First-principles data

crystal, space group, functional, result
Fe2As, P4/nmm, r²SCAN, percentage change in lattice constant a for a volume change of 1% 0.39; percent c-axis strain at 1% volumetric strain 0.22
AgInTeSe, "I2_12_12_1, #24", r2SCAN+rVV10, percentage change in lattice constant a for a volume change of 1% 0.39; relative change in lattice constant b (%) for a volume expansion of 1% 0.25; percent c-axis strain at 1% volumetric strain 0.36
BiIn2SbO8, "Cmmm, #65", r²SCAN, percentage change in lattice constant a for a volume change of 1% 0.32; relative change in lattice constant b (%) for a volume expansion of 1% 0.52; percent c-axis strain at 1% volumetric strain 0.15
Ba2CuO4, "I4/mmm, #139", r²SCAN, percentage change in lattice constant a for a volume change of 1% 0.31; percent c-axis strain at 1% volumetric strain 0.38
ferropseudobrookite (ferrous dititanate), -, r2SCAN+U, percentage change in lattice constant a for a volume change of 1% 0.25; relative change in lattice constant b (%) for a volume expansion of 1% 0.34; percent c-axis strain at 1% volumetric strain 0.41
ZrCuSn2, "P4/nmm, #129", r²SCAN, percentage change in lattice constant a for a volume change of 1% 0.30; percent c-axis strain at 1% volumetric strain 0.40
Cu3MgFe2O8, "R-3m, #166", r2SCAN+U, percentage change in lattice constant a for a volume change of 1% 0.33; percent c-axis strain at 1% volumetric strain 0.34
ordered Sr0.5Ca0.5CO3, "Pmc2_1, #26", r²SCAN, percentage change in lattice constant a for a volume change of 1% 0.31; relative change in lattice constant b (%) for a volume expansion of 1% 0.31; percent c-axis strain at 1% volumetric strain 0.38
AlB2-type scandium diboride, -, r²SCAN, percentage change in lattice constant a for a volume change of 1% 0.30; percent c-axis strain at 1% volumetric strain 0.39
MgAl10O16, "R3m, #160", r²SCAN, percentage change in lattice constant a for a volume change of 1% 0.31; percent c-axis strain at 1% volumetric strain 0.37
YCrO4, I4122, r2SCAN+U, percentage change in lattice constant a for a volume change of 1% 0.41; percent c-axis strain at 1% volumetric strain 0.19
Sr2CaO3, "P-3m1, #164", r²SCAN, percentage change in lattice constant a for a volume change of 1% 0.34; percent c-axis strain at 1% volumetric strain 0.32
SrAs, P-62m, r2SCAN+rVV10, percentage change in lattice constant a for a volume change of 1% 0.32; percent c-axis strain at 1% volumetric strain 0.36
BaAg2As2, "I4/mmm, #139", r²SCAN, percentage change in lattice constant a for a volume change of 1% 0.35; percent c-axis strain at 1% volumetric strain 0.30
FeScF6, R-3, r2SCAN+U, percentage change in lattice constant a for a volume change of 1% 0.53; percent c-axis strain at 1% volumetric strain -0.06
K5Te3, "I4/m, #87", r2SCAN+rVV10, percentage change in lattice constant a for a volume change of 1% 0.31; percent c-axis strain at 1% volumetric strain 0.37
SrIn4, "I4/mmm, #139", r²SCAN, percentage change in lattice constant a for a volume change of 1% 0.37; percent c-axis strain at 1% volumetric strain 0.27
GaTi4N3, "P6_3/mmc, #194", r²SCAN, percentage change in lattice constant a for a volume change of 1% 0.32; percent c-axis strain at 1% volumetric strain 0.35
TeOF2, P21, r2SCAN+rVV10, percentage change in lattice constant a for a volume change of 1% 0.34; relative change in lattice constant b (%) for a volume expansion of 1% 0.40; percent c-axis strain at 1% volumetric strain 0.28
Ba2CuSi2O7, "P-42_1m, #113", r²SCAN, percentage change in lattice constant a for a volume change of 1% 0.25; percent c-axis strain at 1% volumetric strain 0.50
NaGdO2, "I4_1/amd, #141", r²SCAN, percentage change in lattice constant a for a volume change of 1% 0.13; percent c-axis strain at 1% volumetric strain 0.73
Ag3ScF6, "P6_322, #182", r²SCAN, percentage change in lattice constant a for a volume change of 1% 0.71; percent c-axis strain at 1% volumetric strain -0.42
SrGa4O7, "C2/c, #15", r²SCAN, percentage change in lattice constant a for a volume change of 1% 0.36; relative change in lattice constant b (%) for a volume expansion of 1% 0.36; percent c-axis strain at 1% volumetric strain 0.30
TbPt2Si2, "I4/mmm, #139", r²SCAN, percentage change in lattice constant a for a volume change of 1% 0.50; percent c-axis strain at 1% volumetric strain 0.01
YFe6Ga6, "Immm, #71", r²SCAN, percentage change in lattice constant a for a volume change of 1% 0.32; relative change in lattice constant b (%) for a volume expansion of 1% 0.34; percent c-axis strain at 1% volumetric strain 0.34
ordered Hg0.25Cd0.75Te, "I-42m, #121", r2SCAN+rVV10, percentage change in lattice constant a for a volume change of 1% 0.34; percent c-axis strain at 1% volumetric strain 0.33
DyPt3B, "P4mm, #99", r²SCAN, percentage change in lattice constant a for a volume change of 1% 0.32; percent c-axis strain at 1% volumetric strain 0.37
kesterite-type Ag2ZnGeS4, -, r²SCAN, percentage change in lattice constant a for a volume change of 1% 0.28; percent c-axis strain at 1% volumetric strain 0.45
ZnGaPS, R3m, r²SCAN, percentage change in lattice constant a for a volume change of 1% 0.34; percent c-axis strain at 1% volumetric strain 0.33
Ni2P, P-62m, r²SCAN, percentage change in lattice constant a for a volume change of 1% 0.29; percent c-axis strain at 1% volumetric strain 0.43
Co3Ni, "P6_3/mmc, #194", r²SCAN, percentage change in lattice constant a for a volume change of 1% 0.33; percent c-axis strain at 1% volumetric strain 0.34